According to r2SCAN+rVV10, Ag5AuTe6 (silver gold telluride) (C2/m, No. 12) has an average Bader charge of Ag of 0.18 e, an average Bader charge of Au of -0.20 e and an average Bader charge of Te of -0.12 e.

At the r2SCAN+rVV10 level, BaAg2SiSe4 (I222, No. 23) shows an average Bader charge of Ag of 0.30 e, an average Bader charge of Ba of 1.49 e, an average Bader charge of Si of 2.23 e and an average Bader charge of Se of -1.08 e.

At the r2SCAN meta-GGA level, the Sr-Be compound SrBe13 (Fm-3c, No. 226) shows an average Bader charge of Sr of 1.25 e and an average Bader charge of Be of -0.10 e.

According to r2SCAN+rVV10, GdTe2 (gadolinium telluride) (P4/nmm, No. 129) has an average Bader charge of Gd of 1.72 e and an average Bader charge of Te of -0.86 e.

According to r2SCAN+rVV10, Ag4HfSe4 (I-42m) has an average Bader charge of Ag of 0.29 e, an average Bader charge of Hf of 1.90 e and an average Bader charge of Se of -0.77 e.

According to r2SCAN meta-GGA, Y8Si3SeS4 (R-3m) has an average Bader charge of Y of 1.76 e, an average Bader charge of Si of -2.10 e, an average Bader charge of Se of -1.52 e and an average Bader charge of S of -1.57 e.

At the r2SCAN meta-GGA level, Li3RuO4 (lithium ruthenium oxide) (P2/c, No. 13) shows an average Bader charge of Li of 0.90 e, an average Bader charge of Ru of 2.05 e and an average Bader charge of O of -1.19 e.

At the r2SCAN+rVV10 level, Tl3Sn2TaSe6 (thallium tin tantalum selenide) (C2/m, No. 12) shows an average Bader charge of Tl of 0.55 e, an average Bader charge of Sn of 1.01 e, an average Bader charge of Ta of 1.87 e and an average Bader charge of Se of -0.92 e.